Calculations on AlNaGe [P4/nmm, no. 129] with r2SCAN meta-GGA yield an electronic density of states near the Fermi level (within about 0.2 eV) of 0.083 states/eV per atom. Calculations on B2 OsTi with r2SCAN meta-GGA yield an electronic density of states near the Fermi level (within about 0.2 eV) of 0.185 states/eV per atom, a Drude ħω_p (rms average over x, y and z) of 4.197 eV and a ρ_0λ averaged over transport directions of 21.96 10⁻¹⁶ Ω m².